First-principles data

Task: estimate the r²SCAN shifted to the HSE06 gap result for CdZn4Se4S in Imm2.
Answer: calculated onset above band gap 0.04 eV, onset of direct absorption at 10 per μm 3.59 eV, direct absorption at 589 nm 0.00 per μm and efficiency of an ideal solar cell 0.5 μm thick by direct absorption 15.0 %

Task: estimate the r2SCAN meta-GGA result for the 121Sb Mössbauer spectrum of PdPt5Sb2 in Pbam.
Answer: isomer shift against InSb (Sb) 0.78 mm/s, quadrupole coupling (Sb) 3.10 mm/s, field gradient Vzz (Sb) -7.08 ×10²¹ V/m² and field gradient's asymmetry (Sb) 0.56